DFT results

RbLi2AsCl6 [R-3] by HSE06 (remark: doubtful: it includes the strain energy of another functional's geometry) -> formation enthalpy -1.45 eV atom⁻¹
C10H9ClN2O4 [Pc] by r²SCAN+rVV10 -> formation enthalpy -0.07 eV atom⁻¹
Sc5Mg4Au [P4/mmm] by r2SCAN -> formation enthalpy -0.21 eV atom⁻¹
ScInCO [P6_3mc] by r2SCAN -> formation enthalpy -1.29 eV atom⁻¹
Magnéli phase V7O13 by r2SCAN -> formation enthalpy -2.66 eV atom⁻¹; vs experiment: formation enthalpy = -4811.5 kJ/mol (298 K)
CuAs3 [I-42d] by r2SCAN -> formation enthalpy 0.04 eV atom⁻¹
K2HgSe2 [C2/m] by PBEsol -> formation enthalpy -0.82 eV atom⁻¹
FrCsPtH2 [Cmcm] by PBEsol -> formation enthalpy -0.27 eV atom⁻¹
CeRu2Si2 [I4/mmm] by PBE -> formation enthalpy -0.86 eV atom⁻¹
Cs2B2ZrO6 [R-3m] by r2SCAN -> formation enthalpy -2.83 eV atom⁻¹
Rb2NiCo2S4 [Fmmm] by r2SCAN -> formation enthalpy -0.82 eV atom⁻¹
Ag2SiSe3 [Imm2] by SevenNet-l3i5 (machine-learned potential) -> formation enthalpy -0.25 eV atom⁻¹
CsI7Br12 [P-1] by r²SCAN+rVV10 -> formation enthalpy -0.21 eV atom⁻¹
Y2Zn4AlGa3 [C222] by r²SCAN+rVV10 -> formation enthalpy -0.49 eV atom⁻¹
AgSiTe2 [P21/c] by r²SCAN+rVV10 -> formation enthalpy -0.08 eV atom⁻¹
NiIrSi [F-43m] by r2SCAN -> formation enthalpy -0.58 eV atom⁻¹
Sc3InSn2 [C2/c] by r2SCAN -> formation enthalpy -0.56 eV atom⁻¹
CaWS4 [P2/c] by r2SCAN -> formation enthalpy -1.06 eV atom⁻¹
YZrNi2Si2 [Pmn2_1] by r2SCAN -> formation enthalpy -0.84 eV atom⁻¹
La3Au2Sn4 [C2/m] by HSE06 -> formation enthalpy -0.86 eV atom⁻¹
YCu11Al [C2/m] by r2SCAN -> formation enthalpy -0.13 eV atom⁻¹
PbCd3SeTe3 [Pmm2] by PBEsol -> formation enthalpy -0.34 eV atom⁻¹
Fe4Al3 [I4/mmm] by BLYP (remark: doubtful: it includes the strain energy of another functional's geometry) -> formation enthalpy -0.22 eV atom⁻¹
CuAl2O4 [Fd-3m] by r²SCAN+D4 -> formation enthalpy -2.56 eV atom⁻¹; vs experiment: formation enthalpy = -1823 kJ/mol (298 K)